First-principles data

DFT (r2SCAN) run on Y₂SiI₂ (P-3m1) finished: B0 = 19 GPa
DFT (r2SCAN) run on titanium monosilicide (P4/mmm) finished: average volume per atom = 15.2 Å3/atom
r2SCAN+rVV10 run on SrMgSnCl₆ (P4₂nm) finished: E_above_hull = 78 meV atom⁻¹, E_coh = 3.73 eV per atom, density = 2.89 g/cm³, ΔHf (incl. SOC) = -2.046 eV per atom
DFT (r2SCAN) run on Ac₃NpP₂N₈ (P-3m1) finished: shortest P–N bond length = 1.59 Å, shortest Np–N bond length = 2.23 Å, shortest Ac–N bond length = 2.36 Å
DFT (r2SCAN) run on CaPtP₂O₇ (Imma) finished: me*[100] = 2.9 m_e, electron effective mass me* along the c direction = 2.9 m_e, electron effective mass along b = 40 m_e
DFT (r2SCAN) run on Ca₃Au₇Sn₂Ge₂ (Imm2) finished: D(EF) with spin-orbit interaction = 0.34 per eV per atom
evGW@r2SCAN run on AuSbS₂ (Pnma), P = 3 GPa finished: theoretical Eg = 1.35 eV
DFT (r2SCAN) run on Nb4MnRu5 (C2/m) finished: net magnetization = 0.28 μB per atom